Li₂MgCl₄ in I-4; DFT-PBE; total magnetic moment per formula unit 0.00 μB
Pu₄BiSb₃ in Pm-3m; DFT-PBEsol (remark: another spin order may be lower); total spin moment per formula unit 20.13 μB
Co₂CuAl₄ in C2/m; HSE12s (remark: another spin order may be lower); magnetic moment 3.13 μB per formula unit
NiSnP₂O₈ in C2/m; DFT (LDA) (remark: another spin order may be lower); total magnetic moment per formula unit 2.00 μB
Sr₂Y₂Cu₂O₇ in Ima2; DFT (r2SCAN); net moment per formula unit 0.00 μB
Li₂CaPb in Fm-3m; r2SCAN+rVV10; magnetic moment 0.00 μB per formula unit
PdCuSb₂ in P-3m1; DFT (r2SCAN); total spin moment 0.00 μB/formula unit
Y₅Ni₂ in C2/c; DFT-PBEsol; total spin moment per formula unit 0.00 μB